Simulation summary

orthorhombic Cd3MnSe4 in Pmm2
functional: r²SCAN+rVV10
net moment per formula unit: 0.00 μB

monoclinic Li3RuO4 in P2/c
functional: r2SCAN meta-GGA
net moment per formula unit: 0.00 μB

rhombohedral potassium chromium disulfide (KCrS2) in R-3m
functional: AM05
net moment per formula unit: 3.0 μB

cubic Li4Ta5Os4Al3 in P-43m
functional: GGA-PBE
net moment per formula unit: 0.00 μB

tetragonal Ba4Nb3O10 in I4/mmm
functional: r2SCAN meta-GGA
net moment per formula unit: 0.00 μB

hexagonal Ni2Mo3O8 in P63mc
functional: rev-vdW-DF2
remark: in its own antiferromagnetic order
net moment per formula unit: 0.00 μB

HgGaF4 in P-1
functional: r2SCAN meta-GGA
net moment per formula unit: 0.00 μB

orthorhombic Fe2Ge in Pbcm
functional: r2SCAN meta-GGA
net moment per formula unit: 4.99 μB